Simulation summary

* beta-B2O3 (space group Cmc21): r2SCAN shifted to the HSE06 gap long-wavelength refractive index 1.66, high-frequency dielectric constant 2.77, n at 589 nm 1.67, Δn(λ → ∞) 0.019, birefringence (λ = 589 nm) 0.020, ν_d 120; vs measured: B2O3 (amorphous): refractive index = 1.45 (glass); B2O3 (hexagonal, P3121): size of the birefringence = 0.033
* tetragonal Sn4GeSe5 (space group I4): r2SCAN+rVV10 shifted to the HSE06 gap long-wavelength refractive index 5.90, high-frequency dielectric constant 34.8, n at 589 nm 5.45, Δn(λ → ∞) 0.635, birefringence (λ = 589 nm) 0.565, direct absorption onset at α = 1 μm⁻¹ 0.54 eV
* rhombohedral Na4Dy3ErSe8 (space group R-3m): r2SCAN+rVV10 shifted to the HSE06 gap long-wavelength refractive index 2.37, high-frequency dielectric constant 5.63, n at 589 nm 2.53, Δn(λ → ∞) 0.133, birefringence (λ = 589 nm) 0.181, direct absorption onset at α = 1 μm⁻¹ 3.57 eV
* Na2NbOF5 (space group Cm): r2SCAN shifted to the HSE06 gap long-wavelength refractive index 1.55, high-frequency dielectric constant 2.39, n at 589 nm 1.56, Δn(λ → ∞) 0.159, birefringence (λ = 589 nm) 0.171, ν_d 50
* trigonal WMoSe3S (space group P3m1): r2SCAN+rVV10 shifted to the HSE06 gap long-wavelength refractive index 3.55, high-frequency dielectric constant 12.6, n at 589 nm 4.47, Δn(λ → ∞) 0.746, birefringence (λ = 589 nm) 1.558, direct absorption onset at α = 1 μm⁻¹ 1.69 eV
* rhombohedral Pb3Bi2Po2S4 (space group R-3m): r2SCAN+rVV10 shifted to the HSE06 gap long-wavelength refractive index 4.21, high-frequency dielectric constant 17.7, n at 589 nm 5.68, Δn(λ → ∞) 0.157, birefringence (λ = 589 nm) 0.973, direct absorption onset at α = 1 μm⁻¹ 1.17 eV
* BaAgPS4 (space group I-4): r2SCAN+rVV10 shifted to the HSE06 gap long-wavelength refractive index 2.17, high-frequency dielectric constant 4.70, n at 589 nm 2.27, Δn(λ → ∞) 0.189, birefringence (λ = 589 nm) 0.213, ν_d 16
* trigonal CoAs2O6 (space group P-31m): r2SCAN+U shifted to the HSE06 gap long-wavelength refractive index 1.96, high-frequency dielectric constant 3.83, n at 589 nm 1.99, Δn(λ → ∞) 0.064, birefringence (λ = 589 nm) 0.065, ν_d 41
* double perovskite NaLaMgTeO6: r2SCAN shifted to the HSE06 gap long-wavelength refractive index 1.87, high-frequency dielectric constant 3.50, n at 589 nm 1.90, Δn(λ → ∞) 0.021, birefringence (λ = 589 nm) 0.023, ν_d 45
* monoclinic Na3Tb2TmS6 (space group C2/m): r2SCAN shifted to the HSE06 gap long-wavelength refractive index 2.22, high-frequency dielectric constant 4.91, n at 589 nm 2.32, Δn(λ → ∞) 0.115, birefringence (λ = 589 nm) 0.143, ν_d 16
* monoclinic BiNbO4 (space group C2/c): r2SCAN shifted to the HSE06 gap + SOC long-wavelength refractive index 2.33, high-frequency dielectric constant 5.43, n at 589 nm 2.46, Δn(λ → ∞) 0.418, birefringence (λ = 589 nm) 0.492, ν_d 13
* monoclinic LiPb2YTe4 (space group P2/m): r2SCAN+rVV10 shifted to the HSE06 gap long-wavelength refractive index 3.36, high-frequency dielectric constant 11.3, n at 589 nm 4.17, Δn(λ → ∞) 0.119, birefringence (λ = 589 nm) 0.125, direct absorption onset at α = 1 μm⁻¹ 1.84 eV
* NiSeO2 (space group P1): r2SCAN+U shifted to the HSE06 gap long-wavelength refractive index 2.26, high-frequency dielectric constant 5.11, n at 589 nm 2.48, Δn(λ → ∞) 0.215, birefringence (λ = 589 nm) 0.393, direct absorption onset at α = 1 μm⁻¹ 2.41 eV
* orthorhombic KNa4I5 (space group Immm): r2SCAN+rVV10 shifted to the HSE06 gap long-wavelength refractive index 1.82, high-frequency dielectric constant 3.32, n at 589 nm 1.87, Δn(λ → ∞) 0.001, birefringence (λ = 589 nm) 0.002, ν_d 25
* orthorhombic NbI4 (space group Cmc21): r2SCAN+rVV10 shifted to the HSE06 gap long-wavelength refractive index 2.93, high-frequency dielectric constant 8.60, n at 589 nm 3.85, Δn(λ → ∞) 0.074, birefringence (λ = 589 nm) 0.916, direct absorption onset at α = 1 μm⁻¹ 1.41 eV
* monoclinic LiPbGdSe3 (space group C2/m): r2SCAN+rVV10 shifted to the HSE06 gap long-wavelength refractive index 2.91, high-frequency dielectric constant 8.45, n at 589 nm 3.32, Δn(λ → ∞) 0.194, birefringence (λ = 589 nm) 0.421, direct absorption onset at α = 1 μm⁻¹ 2.44 eV
* double perovskite Lu2NiMnO6: r2SCAN+U shifted to the HSE06 gap long-wavelength refractive index 2.31, high-frequency dielectric constant 5.32, n at 589 nm 2.43, Δn(λ → ∞) 0.050, birefringence (λ = 589 nm) 0.062, ν_d 13
* rhombohedral Rb4Pm3HoS8 (space group R-3m): r2SCAN+rVV10 shifted to the HSE06 gap long-wavelength refractive index 2.16, high-frequency dielectric constant 4.67, n at 589 nm 2.27, Δn(λ → ∞) 0.100, birefringence (λ = 589 nm) 0.127, ν_d 14
* rhombohedral NaGd2F7 (space group R-3m): r2SCAN shifted to the HSE06 gap long-wavelength refractive index 1.46, high-frequency dielectric constant 2.14, n at 589 nm 1.47, Δn(λ → ∞) 0.029, birefringence (λ = 589 nm) 0.030, ν_d 110
* monoclinic AgGaP2S6 (space group C2): r2SCAN+rVV10 shifted to the HSE06 gap long-wavelength refractive index 2.59, high-frequency dielectric constant 6.69, n at 589 nm 2.78, Δn(λ → ∞) 0.365, birefringence (λ = 589 nm) 0.487, direct absorption onset at α = 1 μm⁻¹ 2.42 eV
* orthorhombic Cs2Se (space group Pnma): r2SCAN+rVV10 shifted to the HSE06 gap long-wavelength refractive index 2.01, high-frequency dielectric constant 4.04, n at 589 nm 2.12, Δn(λ → ∞) 0.034, birefringence (λ = 589 nm) 0.045, ν_d 11
* trigonal Li2BrCl (space group P3m1): r2SCAN shifted to the HSE06 gap long-wavelength refractive index 1.62, high-frequency dielectric constant 2.64, n at 589 nm 1.65, Δn(λ → ∞) 0.006, birefringence (λ = 589 nm) 0.006, ν_d 45
* monoclinic Si (space group C2/m): r2SCAN shifted to the HSE06 gap long-wavelength refractive index 3.37, high-frequency dielectric constant 11.3, n at 589 nm 3.86, Δn(λ → ∞) 0.144, birefringence (λ = 589 nm) 0.239, direct absorption onset at α = 1 μm⁻¹ 2.21 eV; vs measured: Si (Fd-3m): refractive index = 3.5 (at 1300 nm), electronic permittivity = 12.1
* orthorhombic SrMgF4 (space group Cmcm): r2SCAN shifted to the HSE06 gap long-wavelength refractive index 1.43, high-frequency dielectric constant 2.04, n at 589 nm 1.43, Δn(λ → ∞) 0.014, birefringence (λ = 589 nm) 0.014, ν_d 110
* C24H34Cl4N2O4Ti (space group P-1): r2SCAN+rVV10 shifted to the HSE06 gap long-wavelength refractive index 1.83, high-frequency dielectric constant 3.34, n at 589 nm 1.94, Δn(λ → ∞) 0.324, birefringence (λ = 589 nm) 0.424, ν_d 6.4
* W2MoSe2S4 (space group P3m1): r2SCAN+rVV10 shifted to the HSE06 gap long-wavelength refractive index 3.39, high-frequency dielectric constant 11.5, n at 589 nm 4.18, Δn(λ → ∞) 0.750, birefringence (λ = 589 nm) 1.507, direct absorption onset at α = 1 μm⁻¹ 1.91 eV
* hexagonal RbNiF3 (space group P63/mmc): r2SCAN+U shifted to the HSE06 gap long-wavelength refractive index 1.53, high-frequency dielectric constant 2.35, n at 589 nm 1.54, Δn(λ → ∞) 0.005, birefringence (λ = 589 nm) 0.006, ν_d 74
* TlGdCu2F8 (space group I422): r2SCAN shifted to the HSE06 gap long-wavelength refractive index 1.62, high-frequency dielectric constant 2.64, n at 589 nm 1.64, Δn(λ → ∞) 0.017, birefringence (λ = 589 nm) 0.020, ν_d 42
* hexagonal Pr3WO6(BO3) (space group P63): r2SCAN shifted to the HSE06 gap long-wavelength refractive index 2.01, high-frequency dielectric constant 4.06, n at 589 nm 2.05, Δn(λ → ∞) 0.031, birefringence (λ = 589 nm) 0.036, ν_d 35
* monoclinic TlCuTiSe3 (space group P21/m): r2SCAN shifted to the HSE06 gap long-wavelength refractive index 3.44, high-frequency dielectric constant 11.8, n at 589 nm 3.89, Δn(λ → ∞) 0.463, birefringence (λ = 589 nm) 0.801, direct absorption onset at α = 1 μm⁻¹ 1.05 eV
* 30R-ZnS (space group R3m): r2SCAN shifted to the HSE06 gap long-wavelength refractive index 2.28, high-frequency dielectric constant 5.21, n at 589 nm 2.37, Δn(λ → ∞) 0.004, birefringence (λ = 589 nm) 0.004, ν_d 20; vs measured: ZnS (cubic, F-43m): electronic permittivity = 5.13; ZnS (wurtzite, P63mc): size of the birefringence = 0.004 (single crystal, at 1400 nm); ZnS (zincblende, F-43m): refractive index = 2.25 (at 10600 nm)
* orthorhombic NaLiPdSe2 (space group Cmc21): r2SCAN shifted to the HSE06 gap long-wavelength refractive index 2.81, high-frequency dielectric constant 7.90, n at 589 nm 3.92, Δn(λ → ∞) 0.676, birefringence (λ = 589 nm) 1.511, direct absorption onset at α = 1 μm⁻¹ 2.08 eV